{"formula": "γ(H)-Bi₂MoO₆", "xc": "PBEsol", "theoretical smallest direct band-gap energy Eg,dir [eV]": 2.28}
{"formula": "monoclinic AsIn₅P₃Sb", "sg": "Cm", "case": "+2.25% biaxial strain parallel to (001), zero out-of-plane strain", "xc": "HSE06", "theoretical energy gap [eV]": 0.39}
{"formula": "triclinic I₄LiO₁₂Sc", "sg": "P-1", "xc": "r2SCAN+rVV10", "theoretical energy gap [eV]": 3.86}
{"formula": "monoclinic As₂La₆Se₃Te", "sg": "C2/m", "xc": "r2SCAN+rVV10", "Se 4p partial density of states at the Fermi level per eV per Se atom": 0.054}